First-principles data

* LiMg2AlTeSe2S (space group R-3m): r²SCAN unit-cell volume (hexagonal axes, Z = 6) 1101 Å³, volume per atom 22.93 Å³
* Ba2Pt2Pd2P3 (space group I-4m2): rev-vdW-DF2 unit-cell volume (18 atoms) 364.1 Å³